First-principles data

InScGa2O6 (R3) by GGA-PBEsol => unit-cell volume (hexagonal axes, 30 atoms) 326.5 Å³
Pd2PtIn (Pmmn) by r²SCAN => volume of the conventional unit cell 128.8 Å³, number of atoms in the cell 8
InCuAuHf (F-43m) by vdW-DF3-opt2 => unit-cell volume 281.6 Å³, number of formula units Z 4
TiPt2SSe5 (P3m1) by GFN1-xTB (tight binding) (remark: doubtful: it relaxed to a cell whose proportions differ from the given one's by over 8%) => unit-cell volume 164.4 Å³, number of formula units Z 1
Ni2RbCs3O4 (Amm2) by r2SCAN+rVV10 => unit cell volume (20 atoms) 493.4 Å³
Sr2CaWO6 (P21/c) by DFT-LDA => volume of the unit cell 264.4 Å³, number of formula units Z 2, volume per atom 13.22 Å³
EuTl3 (P63/mmc) by r²SCAN => unit-cell volume (Z = 2) 249.0 Å³, volume per atom 31.13 Å³
ordered Mg0.75Zn0.25Se (Cmmm) by PBE+D3 => unit cell volume (16 atoms) 319.5 Å³
NaTaO3 (R3c) by SevenNet-0 (machine-learned potential) => unit cell volume (hexagonal axes) 367.3 Å³, number of formula units Z 6
wurtzite mercury(II) telluride by PET-OMAD-S (machine-learned potential) => unit cell volume 138.5 Å³, number of formula units Z 2
Al2YBO6 (P21/c) by r²SCAN => unit cell volume (40 atoms) 385.2 Å³, volume per atom 9.630 Å³
Al4PAs2Sb (R3m) by vdW-DF-cx => cell volume (hexagonal axes, 24 atoms) 584.4 Å³
InAlO3 (Pnma) by r²SCAN => unit cell volume 195.7 Å³, number of formula units Z 4
niobium monophosphide (NbP) (P-6m2) by GGA-PBEsol => unit cell volume (2 atoms) 31.18 Å³
CuSr2Ba (P4mm) by PET-OMAD-S (machine-learned potential) => unit-cell volume 157.1 Å³, number of formula units Z 1
K2Cu2MnTe4 (C2/m) by r2SCAN+rVV10 => cell volume V 487.8 Å³, number of formula units Z 2, volume per atom 27.10 Å³
La2Ni4CoSi3 (P-4m2) by MACE-MPA-0 (machine-learned potential) => cell volume V 161.7 Å³, number of formula units Z 1
CaAl4 (Imma) by r²SCAN => unit cell volume (20 atoms) 395.4 Å³, volume per atom 19.77 Å³
Ti4Pb2O9ClF (Cm) by SevenNet-0 (machine-learned potential) => unit cell volume 481.7 Å³, number of atoms in the cell 34
Fe3La4O12 (P2/m) by r2SCAN+U => unit cell volume 234.8 Å³, number of formula units Z 1
CrVO4-type indium orthovanadate by PET-MAD-S 1.6 (machine-learned potential) => unit cell volume (24 atoms) 326.2 Å³
titanium monoaluminide (TiAl) (P-6m2) by GGA-PBE => unit-cell volume 33.42 Å³, number of atoms in the cell 2
MnFe3 (P2/m) by GGA-PBEsol => volume of the unit cell (Z = 1) 43.49 Å³
Mg2ZnO3 (P2/m) by HSE => cell volume (12 atoms) 113.5 Å³